First-principles data

Within SevenNet-0 (machine-learned potential), Mg1 O7 Si2 Sn1 (C2) is found to have a unit cell volume of 256.2 Å³ and a number of formula units Z of 2. N5 Nb4 (I4/m) was studied in DFT (PBE), where its unit cell volume (Z = 2) equals 202.6 Å³ and its volume per atom equals 11.26 Å³. Within DFT (PBEsol), Ge1 Pb2 Sn1 (P3m1) is found to have a unit cell volume of 133.6 Å³ and a number of formula units Z of 1. As2 K1 (Fd-3m) was studied in r2SCAN meta-GGA, where its unit cell volume (Z = 8) equals 573.0 Å³.